In2Ga2Si3O10 (Fdd2) / DFT-r2SCAN / ΔH_f: -2.33 eV/atom
VScN2 (#194) / r²SCAN+rVV10 / ΔH_f: -1.78 eV/atom
VS2 (P-3m1) / MS2 (remark: doubtful: it includes the strain energy of another functional's geometry) / ΔH_f: -0.88 eV/atom
T′-phase samarium cuprate / DFT-r2SCAN / ΔH_f: -2.90 eV/atom